triclinic Al$_2$Ge$_4$O$_{11}$ in P$\bar{1}$ by rVV10 => cell volume V 237.7 Å³, number of atoms in the cell 17
Ni3Ag3Au2In16 in I222 by r²SCAN => cell volume V (48 atoms) 992.4 Å³
trigonal TiZn$_2$ in P$\bar{3}$m1 by HSE06 => cell volume V (6 atoms) 90.07 Å³, volume per atom 15.01 Å³
orthorhombic CaPdAs in Pnma by r²SCAN => cell volume V (12 atoms) 236.3 Å³
cubic W$_3$Ir in Pm$\bar{3}$n by vdW-DF-C09 => cell volume V 123.9 Å³, number of atoms in the cell 8, volume per atom 15.49 Å³
rutile NiF$_2$ by rVV10 => cell volume V (6 atoms) 68.64 Å³, volume per atom 11.44 Å³
rhombohedral Mg$_2$Hg$_3$SSe$_4$ in R3m by MACE-MPA-0 (machine-learned potential) => cell volume V (hexagonal axes) 859.7 Å³, number of formula units Z 3
orthorhombic AgC$_4$N$_3$ in Ima2 by r²SCAN+D4 => cell volume V 481.6 Å³, number of formula units Z 4
trigonal MgHg$_2$SeTe$_2$ in P3m1 by PBEsol => cell volume V 193.1 Å³, number of atoms in the cell 6
M'-YTaO$_4$ by PBEsol => cell volume V 145.1 Å³, number of atoms in the cell 12, volume per atom 12.09 Å³
YRhNi in Imma by r²SCAN => cell volume V (Z = 4) 195.6 Å³, volume per atom 16.30 Å³
tetragonal TaSn$_2$ in I4/mcm by r²SCAN => cell volume V (12 atoms) 267.4 Å³
TbRuB2 in Pnma by PBE => cell volume V 201.6 Å³, number of atoms in the cell 16
TaCr3Si4 in R3 by PET-OMat-S (machine-learned potential) => cell volume V (hexagonal axes, Z = 3) 317.0 Å³
orthorhombic Nb$_3$Mo$_2$ in Fmmm by r²SCAN+rVV10+SOC => cell volume V (Z = 4) 336.2 Å³
trigonal Mg$_4$SiGeO$_8$ in P3m1 by r²SCAN+D3(BJ) => cell volume V 147.2 Å³, number of atoms in the cell 14
orthorhombic BrF$_3$ in P2$_1$2$_1$2$_1$ by r²SCAN+rVV10 => cell volume V 257.8 Å³, number of atoms in the cell 16
B2 MgHg by PET-OMAD-S (machine-learned potential) => cell volume V (2 atoms) 40.53 Å³
orthorhombic TiTaSiGe in Pmm2 by r²SCAN => cell volume V (Z = 2) 126.8 Å³
tetragonal CaSnO$_2$S in P4/mmm by MACE-MPA-0 (machine-learned potential) => cell volume V 85.47 Å³, number of formula units Z 1
monoclinic H$_3$Cl$_3$O$_2$ in Cm by rev-vdW-DF2 => cell volume V (Z = 2) 274.7 Å³, volume per atom 17.17 Å³
cubic Laves phase YAl$_2$ by MACE-MPA-0 (machine-learned potential) => cell volume V (24 atoms) 488.9 Å³
tetragonal Sr$_4$La$_2$AlInO$_2$ in I4/mmm by HSE06 => cell volume V 540.8 Å³, number of atoms in the cell 20
MoPtO4 in I41md by HSE06 => cell volume V (24 atoms) 262.2 Å³, volume per atom 10.92 Å³